Calculated properties

PdSrF6 (space group R-3m) | DFT (r2SCAN) | total spin moment per formula unit 0.00 μB
Cu6LaP2 (space group P4/mmm) | DFT (r2SCAN) | total spin moment per formula unit 0.00 μB